Computed values

Within MACE-MPA-0 (machine-learned potential), tetragonal C2 Mg1 (I4/mmm) is found to have a unit-cell volume of 73.01 Å³ and a number of formula units Z of 2.

Within r2SCAN, orthorhombic Ag1 In1 Se3 Sr1 (Cmcm) is found to have a unit-cell volume (24 atoms) of 600.4 Å³.

wurtzite AlP (P6$_3$mc) was studied in r2SCAN, where its unit-cell volume (4 atoms) equals 82.25 Å³ and its volume per atom equals 20.56 Å³.

B11 TiAg (P4/nmm) was studied in r2SCAN, where its unit-cell volume equals 68.51 Å³ and its number of formula units Z equals 2.

HfZrSi2O8 (I-4m2) was studied in PBE, where its unit-cell volume equals 268.0 Å³ and its number of formula units Z equals 2.

Within PBEsol, HgCd2 (I4/mmm) is found to have a unit-cell volume of 130.4 Å³ and a number of formula units Z of 2.

tetragonal Ge1 Li2 Te4 Zn1 (I$\bar{4}$) was studied in SCAN+rVV10, where its unit-cell volume (16 atoms) equals 468.5 Å³.

Ba2SrZr3O9 (P-3m1) was studied in PBE, where its unit-cell volume (Z = 1) equals 224.8 Å³.

orthorhombic B1 Mg1 Ru1 (Fddd) was studied in r2SCAN, where its unit-cell volume (Z = 16) equals 625.9 Å³.

Within HSE06, orthorhombic Ge2 Hf1 O8 Zr1 (Imm2) is found to have a unit-cell volume of 263.3 Å³, a number of formula units Z of 2 and a volume per atom of 10.97 Å³.

orthorhombic O5 Ta2 (Cmmm) was studied in HSE06, where its unit-cell volume equals 192.2 Å³, its number of atoms in the cell equals 14 and its volume per atom equals 13.73 Å³.

orthorhombic Ag1 Cl3 Cs2 (Pnma) was studied in r²SCAN+rVV10, where its unit-cell volume (Z = 4) equals 807.8 Å³.